DFT results

Crystal & Symmetry & Theory & Remark & Energy difference ΔE with respect to the P2/m ordered configuration [meV per atom] \\
\hline
Cs$_2$CdPbO$_4$ & P1 & B3PW91 & doubtful: it includes the strain energy of another functional's geometry & 7.679 \\